Calculated properties

Task: estimate the r²SCAN result for Gd6MnO12 (R-3).
Answer: cell volume V (hexagonal axes, Z = 3) 775.2 Å³